[PET-MAD-S 1.6 (machine-learned potential)] LuGaO3 in R32: lowest optical phonon frequency at Γ (imaginary shown as negative) = 131.4 cm-1, orientation-averaged phonon thermal conductivity at room temperature = 4.490 W/m-K, phonon thermal conductivity κ_ph in the plane normal to c at room temperature = 4.741 W/m-K, c-axis lattice thermal conductivity at room temperature = 3.989 W/m-K, average κ_L at room temperature (isotopically pure) = 4.495 W/m-K
[r2SCAN meta-GGA] La6Ag2N (lanthanum silver nitride) in P21/c: 2p-projected electron count per N site in the occupied bands = 3.9, centroid of the occupied N 2p PDOS (E_F = 0) = -3.36 eV